{"formula": "ruthenium", "xc": "DFT-PBE", "conventional cell volume (2 atoms) [Å³]": 27.58}
{"formula": "MgLa₂Al", "sg": "P4/mmm", "xc": "DFT-PBEsol", "cell volume [Å³]": 112.2, "number of formula units Z": 1}
{"formula": "NbTi₃O₈", "sg": "P2/m", "xc": "SevenNet-l3i5 (machine-learned potential)", "unit cell volume [Å³]": 133.2, "number of atoms in the cell": 12}
{"formula": "Sb2Te2S", "sg": "Pnma", "xc": "r²SCAN+rVV10", "unit cell volume (Z = 4) [Å³]": 597.4}
{"formula": "quadruple perovskite TmCu₃Fe₄O₁₂", "sg": "Im-3", "xc": "DFT-r2SCAN", "volume of the unit cell (40 atoms) [Å³]": 383.2}
{"formula": "Sn5S2Se8", "sg": "P-3m1", "xc": "optB88-vdW", "unit cell volume [Å³]": 399.8, "number of formula units Z": 1}
{"formula": "NiCo₂Sn₂", "sg": "P3m1", "xc": "DFT-r2SCAN", "conventional cell volume (5 atoms) [Å³]": 75.54}
{"formula": "PtNiSi₂", "sg": "P4mm", "xc": "DFT (LDA)", "volume of the unit cell (4 atoms) [Å³]": 51.06}
{"formula": "NbSb2", "sg": "C2/m", "xc": "DFT-PBEsol", "volume of the conventional unit cell [Å³]": 265.9, "number of atoms in the cell": 12}
{"formula": "Ti₂NbMoN₂", "sg": "Imm2", "xc": "PET-OMAD-S (machine-learned potential)", "volume of the conventional unit cell (12 atoms) [Å³]": 149.0, "volume per atom [Å³]": 12.42}
{"formula": "V₂SiO₄", "sg": "C2/m", "xc": "r²SCAN+U", "unit cell volume [Å³]": 137.8, "number of atoms in the cell": 14, "volume per atom [Å³]": 9.840}
{"formula": "YAuO₂(SeO₄)", "sg": "P-1", "xc": "r²SCAN+rVV10", "volume of the unit cell [Å³]": 251.1, "number of formula units Z": 2}
{"formula": "EuGe2-type calcium disilicide", "sg": "P-3m1", "xc": "DFT-PBE", "volume of the conventional unit cell (Z = 1) [Å³]": 64.69, "volume per atom [Å³]": 21.56}
{"formula": "CaCd₂In", "sg": "Fm-3m", "xc": "DFT-r2SCAN", "unit cell volume [Å³]": 385.6, "number of formula units Z": 4, "volume per atom [Å³]": 24.10}
{"formula": "Pd₈Cu₃", "sg": "C2/m", "xc": "DFT-r2SCAN", "unit-cell volume (Z = 2) [Å³]": 310.0}
{"formula": "Al₂GaPAs₂", "sg": "P1", "xc": "DFT-PBEsol", "volume of the conventional unit cell (18 atoms) [Å³]": 395.6}
{"formula": "PtAgAu₄", "sg": "Cmmm", "xc": "DFT-r2SCAN", "unit cell volume [Å³]": 204.7, "number of atoms in the cell": 12}
{"formula": "L21 Ni₂ZnGe", "xc": "r²SCAN+rVV10", "unit cell volume [Å³]": 186.7, "number of formula units Z": 4}
{"formula": "TaWO₄", "sg": "P-42₁m", "xc": "DFT-PBEsol", "conventional cell volume [Å³]": 136.9, "number of atoms in the cell": 12, "volume per atom [Å³]": 11.41}
{"formula": "Sr₁₁SnV₂₄O₇₂", "sg": "Pm", "xc": "DFT-r2SCAN", "unit cell volume (Z = 1) [Å³]": 1349, "volume per atom [Å³]": 12.49}
{"formula": "Pt₄Cu₃", "sg": "I4/mmm", "xc": "DFT-r2SCAN", "conventional cell volume [Å³]": 191.7, "number of atoms in the cell": 14, "volume per atom [Å³]": 13.69}
{"formula": "inverse spinel cadmium stannate", "sg": "Imma", "xc": "DFT-r2SCAN", "cell volume V [Å³]": 392.0, "number of atoms in the cell": 28, "volume per atom [Å³]": 14.00}
{"formula": "K₂AuBiI₆", "sg": "Fm-3m", "xc": "DFT-PBEsol", "unit cell volume [Å³]": 1661, "number of atoms in the cell": 40}
{"formula": "titanium orthosilicate", "sg": "P2", "xc": "SevenNet-l3i5 (machine-learned potential)", "cell volume V [Å³]": 305.1, "number of formula units Z": 3}